Simulation summary

At the r²SCAN level, tetragonal Al2Hf3 in P4_2/mnm shows a DOS at the Fermi level (SOC included) of 0.92 per eV per atom and a spin-orbit-corrected cohesive energy E_coh of 5.43 eV/atom.
According to r2SCAN+U, triclinic Pb3FeF9·H2O in P-1 has a size of the spin moment per iron atom with spin-orbit interaction included of 4.04 μB.